First-principles data

When AuCrGeTe5 (Pm, monoclinic) is calculated with r2SCAN+rVV10, the net magnetic moment is 0.00 μB per formula unit. When Cs2MgGeTe4 (Fddd, orthorhombic) is calculated with r2SCAN+rVV10, the net moment per formula unit is 0.00 μB.